Calculated properties

r2SCAN meta-GGA run on β-Ga2O3(010) covered by RuO2 finished: interface energy = 1.12 J/m2
DFT (PBEsol) run on barium bismuth chloride Ba4BiCl5 in Immm finished: Debye characteristic temperature from elastic data = 166.6 K